DFT results

- CdHgTe<sub>2</sub> in I-42d: r2SCAN+rVV10 and r2SCAN directionally averaged high-frequency permittivity 10.53
- β-InSe in P63/mmc: r2SCAN meta-GGA directionally averaged high-frequency permittivity 7.10, average static dielectric constant 9.5, average polar phonon energy 26 meV, average phonon energy 16 meV [observed: electronic permittivity 6.7 (β, in the basal plane, 298 K, Lorentz oscillator reflectance fit); InSe (phase not stated): static permittivity 10.6]
- monoclinic AgCuGa2Se2Te2 in C2: r2SCAN+rVV10 and r2SCAN directionally averaged high-frequency permittivity 10.01